Calculated properties

We ran DFT-PBE on tetragonal CuO (#131) and found that its unit-cell volume is 45.21 Å³, its number of atoms in the cell is 4 and its volume per atom is 11.30 Å³. We ran DFT-r2SCAN on Cs3Rb4AgF8 (C2/m) and found that its unit-cell volume is 746.6 Å³, its number of formula units Z is 2 and its volume per atom is 23.33 Å³. We ran DFT-r2SCAN on orthorhombic FeNi$_2$Pd$_3$ (#65) and found that its unit-cell volume is 157.8 Å³ and its number of atoms in the cell is 12. When monoclinic InAl$_3$O$_6$ (#8) is calculated with MACE-MPA-0 (machine-learned potential), the unit-cell volume is 217.6 Å³ and the number of formula units Z is 2. We ran vdW-DF3-opt2 on orthorhombic NbTa$_3$B$_4$ (#25) and found that its unit-cell volume is 89.93 Å³ and its number of formula units Z is 1. When orthorhombic Ga$_5$PBi$_3$Sb (#44) is calculated with DFT-PBEsol, the unit-cell volume is 569.4 Å³ and the number of atoms in the cell is 20. We ran r2SCAN+rVV10 on triclinic Hf$_2$SnO$_5$ (#2) and found that its unit-cell volume (32 atoms) is 425.0 Å³. We ran DFT-HSE06 on orthorhombic Ag$_8$CuNi (#65) and found that its unit-cell volume (Z = 2) is 327.4 Å³. When hexagonal Ti$_2$RhPtAl$_2$ (#187) is calculated with SevenNet-l3i5 (machine-learned potential), the unit-cell volume is 92.15 Å³, the number of atoms in the cell is 6 and the volume per atom is 15.36 Å³. We ran DFT-HSE06 on LiZn2GaS4 (I-42m) and found that its unit-cell volume is 318.4 Å³ and its number of formula units Z is 2. When orthorhombic RuNi$_3$Si$_8$ (#65) is calculated with GFN1-xTB (tight binding), the unit-cell volume is 365.0 Å³ and the number of atoms in the cell is 24. We ran DFT-r2SCAN on rhombohedral MnFe$_2$Ni (#166) (remark: doubtful) and found that its unit-cell volume (hexagonal axes) is 146.7 Å³ and its number of formula units Z is 3. We ran rev-vdW-DF2 on trigonal CoCl$_2$ (#164) and found that its unit-cell volume is 59.53 Å³ and its number of formula units Z is 1. When rutile NbO2 (P42/mnm) is calculated with DFT-PBE, the unit-cell volume is 72.00 Å³ and the number of formula units Z is 2. We ran PET-OMat-S (machine-learned potential) on monoclinic Nb$_2$CoSi$_2$ (#12) and found that its unit-cell volume is 287.6 Å³, its number of formula units Z is 4 and its volume per atom is 14.38 Å³. We ran r2SCAN+rVV10 on monoclinic Cs$_2$SnSe$_2$S (#12) and found that its unit-cell volume is 919.0 Å³, its number of atoms in the cell is 24 and its volume per atom is 38.29 Å³. When cubic Sc$_6$Ga$_2$O (#225) is calculated with DFT (LDA), the unit-cell volume is 623.9 Å³ and the number of atoms in the cell is 36. When TaPt2 (Immm) is calculated with PET-OMAD-S (machine-learned potential), the unit-cell volume is 93.49 Å³, the number of formula units Z is 2 and the volume per atom is 15.58 Å³. We ran DFT-r2SCAN on rhombohedral CrHf$_3$S$_6$ (#148) and found that its unit-cell volume (hexagonal axes, Z = 3) is 608.4 Å³. We ran rev-vdW-DF2 on TaC (R3m) and found that its unit-cell volume (hexagonal axes, 12 atoms) is 155.3 Å³. We ran DFT-PBE on MgF2 (P-4m2) and found that its unit-cell volume (Z = 5) is 509.4 Å³. When NaCl-type MgTe is calculated with DFT-PBE, the unit-cell volume (Z = 4) is 213.3 Å³. When rhombohedral HgZnSeTe (#160) is calculated with r2SCAN+rVV10, the unit-cell volume (hexagonal axes, 12 atoms) is 342.7 Å³. We ran DFT-r2SCAN on orthorhombic HgNiO (#65) and found that its unit-cell volume is 91.38 Å³ and its number of formula units Z is 2.